[DFT-r2SCAN] monoclinic Al16Ge6O32(BO4)(AsO4) (space group Pm), ISPIN = 1: cell volume per atom = 11.1 A^3/atom
[DFT-r2SCAN] hexagonal BaNi2In9 (space group P6/mmm): lightness in the CIE L*a*b* color space = 86, CIELAB a* = 1, CIELAB b* (+ yellow, − blue) = 3, C* = 3
[r2SCAN+rVV10] monoclinic YCu5S4 (space group P2/m): theoretical density = 5.34 g/cm3, energy above the convex hull of competing phases = 32 meV/atom, atomisation energy per atom = 4.48 eV per atom
[r2SCAN with HSE06 band edges] wurtz-stannite Cu2MgSiSe4, point defect Al_Mg: ZPL position for hole capture by a center of charge 0 = 1.86 eV, relaxation energy for hole capture in charge state 0 = 0.21 eV, mean energy of the phonons coupled to hole capture by a centre of charge 0 = 28 meV, HR factor S, lower limit (h⁺ capture, charge state 0) = 7.5, classical activation energy for non-radiative capture of a hole by the defect with charge 0 = 3.17 eV, peak photon energy emitted if hole capture by the 0 charge state is radiative = 1.65 eV
[r2SCAN+U] tetragonal ZrWO4 (space group I41/amd), 600 K: lattice thermal conductivity = 7.4 W/m-K, κ_lat without phonon-isotope scattering = 7.4 W/m-K, lattice thermal conductivity at a grain size of 100 nm = 6.2 W/m-K, lattice thermal diffusivity αL = 2.0 mm²/s, ρc_v = 3.61 MJ/(m³ K), heat-capacity-weighted anharmonic phonon linewidth as a percentage of frequency = 5.4
[r2SCAN+rVV10] Mo (110)–MgSiN2 (100) (β-NaFeO2 structure) interface (remark: this method failed its lab check): interfacial work of separation = 2.54 J m⁻², min(W_sep, 2γ_metal) = 2.54 J m⁻², contact angle θ = 104 degrees
[DFT-r2SCAN] monoclinic BaSr2WO6 (space group C2/m): one-third of the trace of the high-frequency dielectric tensor = 4.011, long-wavelength index of refraction (isotropic average) = 2.003
[MACE-MPA-0 (machine-learned potential)] rhombohedral Fe5Cu2Ni (space group R-3m) (remark: without LO-TO splitting): highest phonon wavenumber at q = 0 (without LO–TO splitting) = 219 cm⁻¹
[DFT-PBEsol] monoclinic ordered K0.5Rb0.5LiCdO2 (space group Cm): bulk modulus = 63 GPa
[DFT-PBEsol] Ba2AuAl7 (space group P-4m2) (remark: doubtful): ab-plane electron-phonon resistivity at 300 K = 31.66 uOhm cm
[DFT-r2SCAN] rhombohedral Na4Ce3PuS8 (space group R-3m): number of electrons in occupied 5d states per Ce atom = 1.7, number of electrons in occupied 4f states per Ce atom = 1.2, occupied Ce 4f band center relative to the valence band maximum = -0.31 eV, number of electrons in occupied 6d states per Pu atom = 2.0, number of electrons in occupied 5f states per Pu atom = 5.3, occupied Pu 5f band center relative to the valence band maximum = -1.22 eV
[DFT-r2SCAN] TiNbSbO6 (space group P-1): E above hull = 7 meV/atom, atomisation energy per atom = 6.05 eV per atom, theoretical density = 5.37 g/cm3, formation energy with SOC = -2.633 eV per atom
[r2SCAN + spin-orbit coupling] tetragonal CrNiIr2 (space group P4/mmm): spin-only saturation magnetization μ₀M_s = 0.31 T
[r2SCAN+rVV10] 1T-TaSe2: formation enthalpy = -0.91 eV per atom
[r2SCAN+U] tetragonal ScCrTaO6 (space group P42nm): ab-plane effective electron mass = 5.8 m_e, electron effective mass me* along the c direction = 5.1 m_e
[r2SCAN with HSE06 band edges] tetragonal Ba2InO3F (space group P4/nmm), point defect V_Ba, 2c site (0.25, 0.25, 0.38) (remark: further charges may be stable): unpaired electron count at charge -1 = 1, unpaired electron count at charge -2 = 0.00
[DFT-r2SCAN] tetragonal Zr2PdZn2 (space group P4/mbm): resistivity–mean free path product along the worst axis = 30.1 ×10⁻¹⁶ Ω m²
[DFT-r2SCAN] tetragonal Y2Cu3Zn5 (space group P-4m2): number of electrons in occupied 4d states per Y atom = 2.5, barycentre of the filled part of the Y 4d band referenced to the Fermi energy = -2.18 eV, number of electrons in occupied 3d states per Cu atom = 9.8, barycentre of the filled part of the Cu 3d band referenced to the Fermi energy = -3.22 eV, number of electrons in occupied 3d states per Zn atom = 10, barycentre of the filled part of the Zn 3d band referenced to the Fermi energy = -7.46 eV
[r2SCAN+rVV10] body-centered tetragonal In (101)/hexagonal MoN (10-10), coincidence cell 3: interfacial work of separation = 1.52 J m⁻², smallest cross-interface atomic separation = 2.24 angstrom, V_CPD = -0.428 eV
[DFT-r2SCAN] monoclinic Co2Pd8Pt (space group C2/m): size of the spin moment per cobalt atom with spin-orbit interaction included = 2.33 Bohr magnetons, size of the spin moment per palladium atom with spin-orbit interaction included = 0.29 Bohr magnetons, size of the spin moment per platinum atom with spin-orbit interaction included = 0.26 Bohr magnetons, total spin magnetization with SOC = 6.98 μB per formula unit
[DFT-r2SCAN] tetragonal Mg9In2Sn (space group P4/mmm): elastic constant C11 = 77.5 GPa, elastic constant C12 = 29.4 GPa, elastic constant C13 = 29.1 GPa, elastic constant C33 = 79.9 GPa, elastic constant C44 = 23.4 GPa, elastic constant C66 = 23.8 GPa
[PET-OMAD-S (machine-learned potential)] trigonal ordered Cd0.25Zn0.75S0.75Se0.25 (space group P3m1) (remark: without LO-TO splitting): highest phonon wavenumber at q = 0 (without LO–TO splitting) = 327 cm⁻¹
[HSE06 + spin-orbit coupling] K2NiF4-type Ca2GeO4, electron carriers: Seebeck coefficient S at T = 600 K and doping concentration 1e+18 cm⁻³ = -475 μV/K, Seebeck coefficient S at T = 600 K and doping concentration 1e+19 cm⁻³ = -281 μV/K, Seebeck coefficient S at T = 600 K and doping concentration 1e+20 cm⁻³ = -113 μV/K
[r2SCAN+rVV10] monoclinic Cs2CeNp2Se6 (space group C2/m): size of the spin moment per cerium atom with spin-orbit interaction included = 0.70 Bohr magnetons, size of the spin moment per neptunium atom with spin-orbit interaction included = 3.39 Bohr magnetons, total spin magnetization with SOC = 7.73 μB per formula unit